Calculated properties

formula	experiment	functional	remark	result
I4/mcm CuAl2(110) on P42/mnm NiF2(101)	-	r²SCAN+rVV10 with HSE06 band edges	this method failed a lab check: a barrier's change between two metals on one substrate	φBn 2.47 eV; φBp 3.52 eV
TaIr3–GaN(000-1) interface	-	r²SCAN with HSE06 band edges	this method failed its lab check	φBn 2.27 eV; φBp 0.89 eV
CuAl2(110)/Y2SiO5(11-1) interface	-	r²SCAN+rVV10 with HSE06 band edges	this method failed a lab check: a barrier's change between two metals on one substrate	φBn 1.98 eV; φBp 4.58 eV
amorphous Ga0.8Nb0.2O1.7 on 4H-SiC	-	r²SCAN with hybrid band edges	a learned potential made the glass; this method failed a lab check: barrier for electrons	CBO (Ga0.8Nb0.2O1.7 minus 4H-SiC) -0.363 eV
P63/mmc Zn(0001) on I4/mmm Ca2ZnN2(001)	-	r²SCAN+rVV10 with HSE06 band edges	this method failed a lab check: a barrier's change between two metals on one substrate	φBn 0.78 eV; φBp 0.82 eV
Mg–AlN(0001) interface	Mg on AlN: Schottky barrier for electrons = 1.64 eV (film, counter-electrode)	r²SCAN with HSE06 band edges	this method failed its lab check	φBn 2.18 eV; φBp 3.43 eV
TaC(100)/KH(100) interface	-	r²SCAN+rVV10 with HSE06 band edges	this method failed a lab check: a barrier's change between two metals on one substrate	φBn 1.29 eV; φBp 3.22 eV
Al0.9Mg0.1O1.45 on SiGe	-	r²SCAN with hybrid band edges	a learned potential made the glass; this method failed its lab check	CBO (Al0.9Mg0.1O1.45 minus SiGe) 1.833 eV; VBO (barrier for holes from SiGe into Al0.9Mg0.1O1.45) 4.37 eV